DFT results

## BeLiPt2 [Fm-3m]
DFT (PBEsol) results
smallest principal value of the phonon-limited resistivity tensor at 300 K with spin-orbit coupling (SOC): 2.98 μΩ·cm
resistivity anisotropy ρ_max/ρ_min with SOC: 1
Ziman resistivity ρ_e-ph at T = 77 K with spin-orbit coupling (SOC): 0.43 μΩ·cm
phonon-limited temperature coefficient of resistivity α (300 K, SOC included): 0.4 % per K
Drude relaxation time at 300 K with spin-orbit coupling: 30.6 fs
unscreened plasma energy ħω_p (PBEsol, spin-orbit interaction included): 7.32 eV

## MgIr2Al [Fm-3m]
DFT (PBEsol) results
smallest principal value of the phonon-limited resistivity tensor at 300 K with spin-orbit coupling (SOC): 3.92 μΩ·cm
resistivity anisotropy ρ_max/ρ_min with SOC: 1
Ziman resistivity ρ_e-ph at T = 77 K with spin-orbit coupling (SOC): 0.64 μΩ·cm
phonon-limited temperature coefficient of resistivity α (300 K, SOC included): 0.37 % per K
Drude relaxation time at 300 K with spin-orbit coupling: 29.6 fs
unscreened plasma energy ħω_p (PBEsol, spin-orbit interaction included): 6.49 eV